Calculated properties

Sr₂NCl [#166]
functional: r²SCAN
energy spacing of the two uppermost valence bands: 0.00 eV